Simulation summary

Within r2SCAN+rVV10, CsSH (I4/m) is found to have a density of 3.65 g/cm³, an energy above competing phases of -198 meV/atom and a cohesive energy of 3.04 eV/atom.